[WC] Ti3VAl2N2 in P3m1: average DOS within approximately ±0.2 eV of the Fermi level = 0.541 states/eV per atom
[r2SCAN+rVV10] NbW₄V₅ in P4/mmm, on the lattice of NbW4Mo5: average DOS within approximately ±0.2 eV of the Fermi level = 1.094 states/eV per atom
[MS2] TiCo₂In in Fm3̄m: average DOS within approximately ±0.2 eV of the Fermi level = 0.587 states/eV per atom, mean magnitude of the group velocity on the Fermi surface = 3.120 10⁵ m/s, spin polarization near the Fermi level = 1.71 %, maximum spin magnetic moment on a single atom = 0.908 μB
[DFT-PBEsol] In₂Ga₂BSb₅ in I4̄m2: average DOS within approximately ±0.2 eV of the Fermi level = 0.097 states/eV per atom, isotropic shear modulus μ (Hill approximation) = 25.57 GPa, modulus of elasticity (Hill average) = 66.09 GPa, elastic stiffness coefficient c11 = 83.47 GPa, elastic stiffness coefficient c12 = 33.94 GPa, elastic stiffness coefficient c13 = 40.00 GPa
[DFT-HSE06] SrPt2Zn3 in P6/mmm, +1.12% shear strain between [11-20] and [1-100]: average DOS within approximately ±0.2 eV of the Fermi level = 0.322 states/eV per atom, elastic strain energy = 0.279 meV atom⁻¹, σ_shear = 0.419 GPa
[DFT-PBEsol] BaGa₄Si₃ in P4/mmm: average DOS within approximately ±0.2 eV of the Fermi level = 0.323 states/eV per atom
[DFT-PBEsol] rock-salt scandium monoselenide in Fm3̄m, (110) slab, 15.3 Å film: average DOS within approximately ±0.2 eV of the Fermi level = 0.655 states/eV per atom
[DFT-HSE06] TiNb₄Mo₅ in P4/mmm, (110) slab, 6.8 Å film (remark: doubtful): average DOS within approximately ±0.2 eV of the Fermi level = 0.758 states/eV per atom